[RPBE] tetragonal PdO (P42/mmc), at 5 GPa: lowest optical phonon frequency at Γ (imaginary shown as negative) = 149.3 1/cm